Calculated properties

ordered Rb0.5K0.5LiSe (P4mm, No. 99); r²SCAN+rVV10; electron effective mass for density of states calculations 0.30 m0; N_c at 300 K 4.1e+18 cm⁻³; energy offset of the second conduction band from the first 0.84 eV; hole effective mass 1.4 m0; density of states effective mass of holes 3.1 m0; effective density of states in the valence band at 300 K 1.4e+20 cm⁻³
AlSe (aluminum monoselenide) (Fm-3m, No. 225); r2SCAN; volumetric mass density 4.377 g cm⁻³; mean distance to the closest neighbouring atom 2.719 Å; unit-cell parameter a 5.438 Å; mean interatomic distance between aluminum and its 6 nearest neighbouring atoms 2.719 Å
In3AlSbP2As (Ima2), -2% biaxial strain in the (001) plane; HSE06; mean atomic volume 26.5 Å3/atom
SrSc4 (I4/mmm); r2SCAN (remark: metallic, and in good metals electrons carry most of the heat); Pugh's ductility index (B/G) 1.70; P-wave velocity V_P 4.72 km s⁻¹; S-wave velocity V_S 2.71 km s⁻¹; mean sound speed 3.01 km s⁻¹; θ_D 289 K; theoretical minimum κ_L 0.59 W/(m·K)
K2LiBO3 (C2); r2SCAN; vibrational free energy at 50 K 77 meV atom⁻¹; vibrational free energy at 100 K 75 meV atom⁻¹; vibrational free energy at 200 K 63 meV atom⁻¹; vibrational free energy at 298 K 44 meV atom⁻¹; vibrational free energy at 600 K -48 meV atom⁻¹; vibrational free energy at 1000 K -223 meV atom⁻¹
BaCu2Zn3 (P6/mmm); r2SCAN; magnitude of the Cu quadrupole coupling constant 5.97 MHz; highest NQR transition frequency for Cu 2.99 MHz; main component V_zz of the EFG tensor at Zn 4.22 ×10²¹ V/m²; EFG asymmetry parameter η at the Zn site 0.63; magnitude of the Zn quadrupole coupling constant 12.5 MHz; highest NQR transition frequency for Zn 3.50 MHz
Li4RuH6 (R-3c, No. 167); r2SCAN; electron polaron coupling constant α 2.42; stabilisation energy of the electron polaron 152 meV; electron polaron mass 1.3 m0; hole Fröhlich parameter α_h 7.46; ⟨ħω_LO⟩ 61 meV
TiGe2O6 (P42/mnm, No. 136); r²SCAN+rVV10; volumetric mass density 5.54 g cm⁻³; E_compound − E_competing phases 32 meV atom⁻¹; energy of cohesion 5.71 eV/atom
ordered CdSe0.8Te0.2 (R-3m, No. 166); PET-MAD-S 1.6 (machine-learned potential); formation energy per atom -0.60 eV/atom
MgCdTe2 (R3m), -3% uniaxial strain along [0001]; r2SCAN; calculated energy band gap 1.74 eV
BaZn(CN2)2 (Pbca); r2SCAN; incompressibility 48 GPa
KZrS2F (P21/m, No. 11); r2SCAN; CBM effective mass 0.99 m0
La6Co2Ir (P-31m, No. 162); r²SCAN+rVV10; G 7.8 GPa; Young's modulus (Y) 21.1 GPa; Poisson's ratio ν 0.35; volumetric mass density 6.64 g cm⁻³; bulk modulus (K) 20.6 GPa
RbAuAl2Te4 (C2/c); HSE06; calculated energy band gap 2.51 eV
elpasolite Cs2KScCl6, hole transport; r²SCAN with spin–orbit coupling; (PF/τ)_max (300 K) 20 ×10¹⁰ W/(m K² s); (PF/τ)_max (600 K) 25 ×10¹⁰ W/(m K² s); (PF/τ)_max (900 K) 26 ×10¹⁰ W/(m K² s)
Y2CuSi (P21/m); r2SCAN; C44 57.4 GPa; C55 38.3 GPa; C66 58.6 GPa; C15 -4.6 GPa; C25 -3.0 GPa; C35 10.9 GPa
PuMg2Bi2 (P-3m1, No. 164); r²SCAN+rVV10; calculated energy gap including spin-orbit interaction 0.00 eV
orthorhombic Sb2Se3 (Pnma), interstitial Sb, in the growth that favours it most; r²SCAN+rVV10 with HSE06 band edges (remark: further charges may be stable; The perfect crystal gains by a distortion that a defect or a carrier set off in another calculation, so it is probably unstable at 0 K, and these numbers are for the undistorted form); formation energy with the Fermi level at midgap 1.20 eV
ordered InAs0.5P0.5 (P-4m2, No. 115); HSE06; calculated energy band gap 0.83 eV
HfMnRh4Zn2 (P4/mmm); r²SCAN with spin–orbit coupling; μ_orb of Rh (spins ∥ b) -0.012 μ_B; orbital moment of Rh for a-axis magnetisation 0.000 μ_B
ordered Cd0.2Zn0.8Se (I-4m2, No. 119), (001) surface plane, outermost layer half a plane of Cd, subsurface Se, from the bulk band edges; r2SCAN; E_vac − E_VBM 5.26 eV
Pt2ZnIn (I4/mmm, No. 139); r2SCAN; perceptual lightness L* 74; a* (CIELAB colour) 10; color parameter b* -1; CIELAB chroma 10
Nd2MoTe4O14 (P-1, No. 2); r2SCAN; average partial charge on neodymium by Bader partitioning 2.32 e; average partial charge on molybdenum by Bader partitioning 2.70 e; average partial charge on tellurium by Bader partitioning 2.41 e; average partial charge on oxygen by Bader partitioning -1.21 e
InSe3 (P1, No. 1), S replacing Se (SSe), site 1a at 0.56 0.9 0.86, in the growth that favours it most; r²SCAN+rVV10 with HSE06 band edges (remark: further charges may be stable); formation energy with the Fermi level at midgap 0.13 eV
Li2SrCaI6 (R3); r²SCAN+rVV10; mean atomic volume 36.4 Å3/atom
InTiNbO6 (P-31c, No. 163); r2SCAN; magnitude of the Ti quadrupole coupling constant 7.20 MHz; highest NQR transition frequency for Ti 1.54 MHz; main component V_zz of the EFG tensor at Nb 5.20 ×10²¹ V/m²; EFG asymmetry parameter η at the Nb site 0.00; magnitude of the Nb quadrupole coupling constant 40.2 MHz; highest NQR transition frequency for Nb 6.70 MHz
HfMo2 on GaN(0001); r²SCAN with HSE06 band edges (remark: this method failed its lab check); electron injection barrier 2.19 eV; hole injection barrier 0.96 eV
Hf2Cr3Fe (C2/m, No. 12); r2SCAN; main component V_zz of the EFG tensor at Hf -3.85 ×10²¹ V/m²; EFG asymmetry parameter η at the Hf site 0.59; magnitude of the Hf quadrupole coupling constant 314 MHz; highest NQR transition frequency for Hf 64.8 MHz; main component V_zz of the EFG tensor at Fe -4.99 ×10²¹ V/m²; EFG asymmetry parameter η at the Fe site 0.85
LiAgTcCl6 (P-31c); r²SCAN shifted to the HSE06 gap; n_⊥c (λ = 589 nm) 2.27; index of refraction along c at a wavelength of 589 nm 2.31
RhPdBi2 (P-3m1, No. 164), (01-11) surface plane; r²SCAN+rVV10; surface energy per unit area 1.04 J/m^2
Co2Be2Al (P4/mmm, No. 123); r2SCAN; incompressibility 189 GPa
cubic yttrium oxide (Ia-3, No. 206), Ge-vacancy pair (GeY–VO); r2SCAN (remark: some electrons of Ge_Y(-2) may be the host's own); association energy (positive if bound) for (Ge_Y–V_O)′′ formed from Ge_Y′′ + V_O^× 1.75 eV